{"formula": "NaRhUS3", "sg": "Cmcm", "xc": "r²SCAN", "DOS(EF) (with SOC) [per eV per atom]": 0.40}
{"formula": "ScPt(110) on top of PtSb(10-10)", "xc": "r2SCAN+rVV10", "work of separation W_sep [J/m2]": 2.09, "shortest interfacial contact distance [Å]": 2.59, "work function of ScPt minus that of PtSb [eV]": -0.91}
{"formula": "BeSiAsP", "sg": "I212121, orthorhombic", "xc": "r²SCAN", "electron density-of-states effective mass [m_0]": 0.39, "NC (300 K) [cm^-3]": 6.1e+18, "CB1–CB2 separation [eV]": 0.32, "effective mass of a hole (m*h) [m_0]": 0.39, "valence band DOS mass [m_0]": 1.2, "valence band effective density of states Nv at 300 K [cm^-3]": 3.2e+19}
{"formula": "Ni4Au", "sg": "R-3m", "case": "at 4 GPa", "xc": "EAM (force field)", "mean atomic volume [Å3/atom]": 12.1}